GGA-PBEsol predicts that KLaTi2O6 (P4/mmm) has a unit cell volume of 117.9 Å³ and a number of atoms in the cell of 10.

PET-OMat (a learned potential that was trained on PBE), at its own relaxed structure and not DFT's predicts that UB2 (P6/mmm) has a unit cell volume of 33.03 Å³ and a number of formula units Z of 1.

HSE predicts that In2GaP3 (P3m1) has a unit cell volume of 286.5 Å³ and a number of formula units Z of 2.

DFT-LDA gives cubic OSSn (#198) a unit cell volume (Z = 4) of 181.9 Å³.

r²SCAN predicts that Cu3GeO4 (Cm) has a unit cell volume of 186.2 Å³ and a number of atoms in the cell of 16.

r²SCAN gives rhombohedral AsSe₈Ti₆ (#148) a unit cell volume (hexagonal axes, Z = 3) of 985.1 Å³.

SG4 gives HfNi2Si2 (I4/mmm) a unit cell volume of 132.3 Å³ and a number of formula units Z of 2.

r²SCAN predicts that monoclinic Se₃SiYb₄ (#13) has a unit cell volume of 396.3 Å³ and a number of atoms in the cell of 16.